{"compound": "Hf2ON2", "space_group": "P1", "method": "DFT (r2SCAN)", "stiffness coefficient c44 [GPa]": 108, "stiffness coefficient c55 [GPa]": 105, "stiffness coefficient c66 [GPa]": 104, "stiffness coefficient c14 [GPa]": 0.0, "stiffness coefficient c15 [GPa]": -0.4, "stiffness coefficient c16 [GPa]": -0.8}